First-principles data

FrPH4 (Cmcm, No. 63)
functional: DFT-r2SCAN
hole effective mass along the c axis: 0.40 m_0
hole effective mass along [100]: 3.0 m_0
mh* (∥ b): 32 m_0

AlAuTe2 (Ibam, No. 72), aluminum-site vacancy (VAl)
functional: r2SCAN+rVV10 with HSE06 band edges
trap level Et − Ev (-2/-3): 1.35 eV
trap depth Ec − Et (-2/-3): 0.06 eV

GaCdBaF7 (C2/c, No. 15)
functional: DFT-r2SCAN
⟨V_Bader⟩(Ba): 23.7 Å³
⟨V_Bader⟩(Cd): 13.7 Å³
⟨V_Bader⟩(Ga): 6.4 Å³
⟨V_Bader⟩(F): 13.6 Å³

NbTiC (P4/nmm)
functional: PBEsol+DMFT
long-time d-shell moment in the paramagnet (maximum over sites): 0.163 μB
maximum instantaneous local moment of a d shell: 1.668 μB
quasi-particle mass in units of the bare band mass: 1.153

Bi3O4F (R-3m, No. 166)
functional: DFT-r2SCAN
hull distance: 32 meV atom⁻¹
cohesive energy per atom: 3.89 eV atom⁻¹
calculated density: 9.37 g/cc
ΔEf with SOC: -1.321 eV atom⁻¹

Bi4AgPd15 (P4/mmm, No. 123)
functional: DFT-r2SCAN
interband part of Im ε(ω) at a photon energy of 0.5 eV: 63
interband part of Im ε(ω) at a photon energy of 0.75 eV: 55
interband part of Im ε(ω) at a photon energy of 1 eV: 47
interband part of Im ε(ω) at a photon energy of 1.25 eV: 43
interband part of Im ε(ω) at a photon energy of 1.5 eV: 39
interband part of Im ε(ω) at a photon energy of 2 eV: 35

TlCePdSe3 (P21/m)
functional: r2SCAN+rVV10
EFG tensor eigenvalue Vzz for Tl: -3.66 ×10²¹ V/m²
asymmetry parameter of the electric field gradient at Tl: 0.21

RhCrTe4 (P2/m, No. 10)
functional: r2SCAN+rVV10
EFG tensor eigenvalue Vzz for Cr: -0.34 ×10²¹ V/m²
asymmetry parameter of the electric field gradient at Cr: 0.91
modulus of the chromium nuclear quadrupole coupling e²Qq/h: 1.24 MHz
highest nuclear quadrupole resonance frequency of chromium: 0.702 MHz
EFG tensor eigenvalue Vzz for Rh: 0.98 ×10²¹ V/m²
asymmetry parameter of the electric field gradient at Rh: 0.82

SnY2Te4 (C2/m, No. 12)
functional: r2SCAN+rVV10
average self-force constant of Y: 96 N/m
average self-force constant of Sn: 45 N/m
average self-force constant of Te: 74 N/m

BaEu2Cu6Al3 (C2/m)
functional: DFT-HSE06
calculated band gap: 0.00 eV

Cu2GaAlO4 (P-3m1), (11-20) surface, ending in Cu2GaAlO4 over Cu2GaAlO4, from the bulk band edges
functional: DFT-HSE06
surface electron affinity χ: 2.58 eV

ErDy2Tl3Te6 (C2/m, No. 12)
functional: r2SCAN+rVV10
remark: 4f levels left out
hull distance: 0.0 meV atom⁻¹
calculated density: 7.67 g/cc
ΔEf with SOC: -1.191 eV atom⁻¹

Ni3V2 (Cmcm, No. 63)
functional: DFT-r2SCAN
ΔHf: -0.19 eV atom⁻¹

TaGa2SbO8 (Cmmm, No. 65), calculated at 300 K
functional: DFT-r2SCAN
percentage ratio of third-order to harmonic forces under classical thermal sampling: 13
percent 4-phonon contribution to τ⁻¹ of heat-carrying phonons: 8
percentage of κ_lat carried by phonon coherences: 4

WCaF6 (R-3, No. 148)
functional: DFT-HSE06
calculated Eg (direct): 2.17 eV

N2H8NbCl6 (Fm-3m, No. 225)
functional: DFT-HSE06
calculated Eg (direct): 1.65 eV